Calculated properties

When NbZnGa2 [P4/mmm] is calculated with DFT (r2SCAN), the unit cell volume is 61.32 Å³, the number of formula units Z is 1 and the volume per atom is 15.33 Å³. When Pa₃Pt [Pnma, No. 62] is calculated with DFT (r2SCAN), the unit cell volume (Z = 4) is 371.4 Å³. We ran DFT (PBEsol) on La₂MoN₂O₂ [P6̄m2, No. 187] and found that its unit cell volume (7 atoms) is 103.6 Å³. When FeCo3Ni12 [Amm2] is calculated with EAM (force field), the unit cell volume (Z = 2) is 351.4 Å³ and the volume per atom is 10.98 Å³. We ran DFT (r2SCAN) on ScNiGa2 [Cmcm] and found that its unit cell volume (Z = 4) is 244.6 Å³. We ran r2SCAN+U on SrAcNiO₄ [I4mm, No. 107] and found that its cell volume V is 190.5 Å³ and its number of formula units Z is 2. When In₄AlAs₅ [R3m, No. 160] is calculated with DFT-LDA, the unit cell volume (hexagonal axes) is 802.0 Å³ and the number of formula units Z is 3. When B1 indium mononitride is calculated with DFT (PBE), the unit cell volume (Z = 4) is 104.5 Å³ and the volume per atom is 13.06 Å³. When In₂SeS [P2/m, No. 10] is calculated with DFT-LDA (remark: doubtful: it relaxed to a cell whose proportions differ from the given one's by over 8%), the unit-cell volume is 186.8 Å³, the number of formula units Z is 2 and the volume per atom is 23.35 Å³. When V₅MoRu₄ [P4/mmm, No. 123] is calculated with DFT (r2SCAN), the volume of the conventional unit cell (Z = 1) is 135.1 Å³ and the volume per atom is 13.51 Å³. When BaCdBO₃F [P6̄, No. 174] is calculated with SevenNet-l3i5 (machine-learned potential), the unit cell volume (7 atoms) is 109.0 Å³ and the volume per atom is 15.58 Å³. When LiScIrAs [F4̄3m, No. 216] is calculated with WC, the unit cell volume (Z = 4) is 236.6 Å³. We ran DFT (r2SCAN) on WRu₅ [P6̄2m, No. 189] and found that its volume of the unit cell is 83.23 Å³, its number of atoms in the cell is 6 and its volume per atom is 13.87 Å³. We ran DFT (PBEsol) on ordered ZnTe₀.₂₅Se₀.₇₅ [R3m, No. 160] and found that its cell volume V (hexagonal axes, 24 atoms) is 569.0 Å³. We ran PET-OMat-S (machine-learned potential) on Hg3ZnSe2Te2 [R3m] and found that its volume of the unit cell (hexagonal axes) is 769.0 Å³, its number of formula units Z is 3 and its volume per atom is 32.04 Å³. We ran DFT-LDA on Ca4GeP [P4/mmm] and found that its unit cell volume is 163.9 Å³ and its number of formula units Z is 1. We ran DFT-LDA on CsCl-type iron monosilicide and found that its unit cell volume (Z = 1) is 20.07 Å³. When Zn₃S₂Se [Imm2, No. 44] is calculated with DFT (r2SCAN), the cell volume is 246.6 Å³ and the number of atoms in the cell is 12. We ran SevenNet-l3i5 (machine-learned potential) on BaCaMg₄Bi₄ [Cmme, No. 67] and found that its cell volume V is 1306 Å³ and its number of formula units Z is 4. When Lu₂Hf₂TaAg₃ [P4/nmm, No. 129] is calculated with DFT (r2SCAN), the unit-cell volume (Z = 2) is 333.8 Å³ and the volume per atom is 20.86 Å³. We ran PET-OMat-S (machine-learned potential) on Bi₂InGaO₆ [P6̄m2, No. 187] and found that its unit cell volume is 148.5 Å³ and its number of formula units Z is 1. When NbCrAl [Amm2] is calculated with DFT (r2SCAN), the unit-cell volume (24 atoms) is 360.2 Å³. When Cs2TlAlCl6 [Fm-3m] is calculated with r2SCAN+rVV10, the cell volume (40 atoms) is 1212 Å³ and the volume per atom is 30.30 Å³. We ran DFT (PBE) on Nd₂Mn₄Al₃ [Cmce, No. 64] and found that its unit cell volume is 665.6 Å³ and its number of atoms in the cell is 36.